Calculated properties

r²SCAN predicts that Ta substituting for Zr in Zr2PdAl (P4/mmm) (1 in 16) has a ΔE$_{sub}$ of 0.68 eV. PBEsol predicts that Hg substituting for Li in LiVN2 (I-42d) (1 in 8) has a ΔE$_{sub}$ of 3.11 eV. r²SCAN predicts that Pb substituting for Si in BaScSi (P4/nmm) (1 in 8) has a ΔE$_{sub}$ of -0.01 eV. r²SCAN predicts that an As$_{\mathrm{Se}}$ center (site 1 of 3) in Ag$_{3}$BiSe$_{4}$ (Pmn2$_{1}$, No. 31) (1 out of 16) has a ΔE$_{sub}$ of 0.95 eV. PBEsol predicts that Sc substituting for Hf (site 2 of 2) in Hf3Pd4Bi2Sb2 (Fmm2) (1 in 9) has a ΔE$_{sub}$ of -0.61 eV. r²SCAN gives a Ge$_{\mathrm{In}}$ center (site 1 of 2) in MgIn$_{2}$Se$_{4}$ (I$\bar{4}$, No. 82) (1 out of 10) a ΔE$_{sub}$ of 1.94 eV. LDA gives a Ce$_{\mathrm{La}}$ center in LaPdGa$_{5}$ (P4/mmm, No. 123) (1 out of 4) (remark: doubtful: it includes the strain energy of another functional's geometry) a ΔE$_{sub}$ of -0.04 eV. r²SCAN gives a Sb$_{\mathrm{Mo}}$ center in TiV$_{2}$MoN$_{4}$ (P3m1, No. 156) (1 out of 4) a ΔE$_{sub}$ of 5.79 eV.